Ru-Cu-Al compound RuCuAl [Cmmm, #65] by r2SCAN -> N(EF) 0.42 per eV per atom